Computed values

Mg1 Pt2 Zn2 in C2/m, No. 12 by r2SCAN → reflectance at 450 nm 48 %, reflectance at 550 nm 54 %, reflectance at 633 nm 63 %, reflectance at 650 nm 65 %
K2HoBiS4 in P2/m by r2SCAN+rVV10 → distance between the nearest holmium and sulfur atoms 2.75 Å, distance between the nearest bismuth and sulfur atoms 2.83 Å, distance between the nearest potassium and sulfur atoms 3.13 Å
Hg1 Na2 S1 Se3 Sn1 in P1, No. 1 by PBEsol → harmonic average of the effective mass of holes over crystal directions 0.479 m_e, Voigt–Reuss–Hill shear modulus 6.24 GPa, Young's modulus E in the Hill approximation 17.28 GPa, highest phonon frequency at q = 0 for the cell used in the calculation 324.9 cm-1, mixing enthalpy with respect to I-4 Na2HgSnSe4 and I-4 Na2HgSnS4 0.368 meV/atom, ν_VRH 0.384
TaP in I41md by PET-MAD-S 1.6 (machine-learned potential) → lowest zone-centre optic mode frequency (negative when imaginary) 127.8 cm-1
Cu1 Ga1 La1 Ni1 in R3m, No. 160, uniaxial strain ∥ [1-100]: -1.5% by r2SCAN → electronic DOS in a window of about ±0.2 eV centered on the Fermi energy 0.668 states/eV per atom, average electron speed at the Fermi level 4.104 10⁵ m/s, strain energy per atom 1.538 meV/atom, tension-positive uniaxial stress -1.797 GPa
Be2 Co1 in Cmcm, No. 63 by r2SCAN → worst-axis resistivity scaling figure of merit ρ0 × λ 16.3 ×10⁻¹⁶ Ω m²
anatase TiO2 in I41/amd, No. 141, uniaxial strain ∥ [100]: +0.75% by r2SCAN → static k value 49.9; vs lab value: unstrained TiO2 (anatase, I41/amd): static permittivity = 31
Sm1 Zn12 in I4/mmm, No. 139 by r2SCAN → worst-axis resistivity scaling figure of merit ρ0 × λ 20.8 ×10⁻¹⁶ Ω m²
O3 Sr1 Ta1 in P4/mbm, No. 127 by r2SCAN → density of states at the Fermi level with spin-orbit coupling 0.24 per eV per atom
(NH4)3(HSO4)(SO4) in C2 by r2SCAN+rVV10 → conduction-band effective mass 0.54 m_e
Sr3Co3O8 in Cm by r2SCAN+U → calculated minimum direct band gap 0.49 eV
C3 Si2 W1(1 0 0) in Imm2, No. 44, film 9.1 angstroms in thickness by r2SCAN → electronic DOS in a window of about ±0.2 eV centered on the Fermi energy 0.265 states/eV per atom
O8 Sr6 Ta1 in Fm-3m, No. 225, neutral V_O defect, 24e site (0.2, 0, 0), under O-rich conditions by r2SCAN → unrelaxed formation energy E_f 6.75 eV, change in total magnetic moment -1.1 μB
FeNbMoO6 in P42nm by r2SCAN+U → energy above the convex hull 56 meV/atom, crystal density 5.51 g/cm^3
HfNi3 in Pm-3m by PET-OMat-S (machine-learned potential) → longitudinal sound velocity vl (polycrystalline) 4.999 km s⁻¹, vt (polycrystal) 2.677 km s⁻¹, θD^el 380.0 K
Fe1 O7 P2 Sr1 in P21/c, No. 14 by r2SCAN+U → ΘCW -4.4 K